Computed values

crystal & space group & method & mean on site force constant (Bi) [N/m] & mean on site force constant (Au) [N/m] & mean on site force constant (O) [N/m] \\
\hline
BiAuO$_3$ (bismuth gold oxide) & #62 & r²SCAN+rVV10 & 165 & 466 & 185 \\